We ran PET-OMat-S (machine-learned potential) on cubic N4TiZr3 (space group Pm-3m) and found that its unit-cell volume is 92.89 Å³, its number of formula units Z is 1 and its volume per atom is 11.61 Å³.
We ran LDA on cubic AuPtScZn (space group F-43m) and found that its unit cell volume (Z = 4) is 252.9 Å³ and its volume per atom is 15.80 Å³.
When Pd2CuB (space group Pnma) is calculated with r2SCAN, the volume of the conventional unit cell (16 atoms) is 190.9 Å³ and the volume per atom is 11.93 Å³.
When cubic BaPt4Zn (space group F-43m) is calculated with LDA, the unit cell volume is 437.5 Å³, the number of formula units Z is 4 and the volume per atom is 18.23 Å³.